At the HISS level, Cu<sub>2</sub>CoCrO<sub>4</sub> (C2/m, monoclinic) shows a maximum site-projected spin moment of 2.591 Bohr magnetons.

At the r2SCAN+U+rVV10 level, CsTl2MoCl6 (P21/c) shows a shortest Mo–Cl distance of 2.47 Å, a shortest Tl–Cl distance of 3.06 Å and a shortest Cs–Cl distance of 3.35 Å.

According to r2SCAN+rVV10 shifted to the HSE06 gap, KCaTbBr<sub>6</sub> (P-31c, trigonal) (remark: 4f levels left out) has a photon energy at which the direct absorption coefficient reaches 1 μm⁻¹ of 5.77 eV, a calculated onset–gap separation (E<sub>onset</sub> − E<sub>gap</sub>) of 0.07 eV, a photon energy at which the direct absorption coefficient reaches 10 μm⁻¹ of 5.87 eV, a direct contribution to the absorption coefficient at 589 nm of 0.00 per μm and a maximum theoretical PV efficiency for a 0.5-micrometer-thick absorber (direct absorption only) of 0.0 %.

At the r2SCAN+U level, Ca<sub>8</sub>Fe<sub>5</sub>W<sub>3</sub>O<sub>24</sub> (P-1, triclinic) shows an avg. Bader charge (Ca) of 1.61 e, an avg. Bader charge (Fe) of 1.85 e, an avg. Bader charge (W) of 3.17 e and an avg. Bader charge (O) of -1.32 e.

According to MACE-MPA-0 (machine-learned potential), Au<sub>6</sub>Cu<sub>3</sub>Ga<sub>2</sub>(100) surface (P-1, triclinic) (film thickness 9.1 Å) has a surface energy γ of 0.8 J/m^2.

At the r2SCAN+rVV10 level, NaYCl<sub>4</sub> (P2/c, monoclinic) shows a splitting of the top two valence bands of 0.06 eV.

According to LDA, Ti<sub>4</sub>AlGaC<sub>2</sub> (P-6m2, hexagonal) has a volume per atom of 13 Å³ per atom.

At the r2SCAN level, Ti<sub>6</sub>NiBi<sub>2</sub> (P-62m, hexagonal) shows a volume per atom of 18 Å³ per atom.